First-principles data

With r2SCAN, we obtain for zircon-type LuVO4 [I41/amd] (-1% uniaxial strain along [110]) an avg. transverse strain ε$_{T}$ of 0.414 %.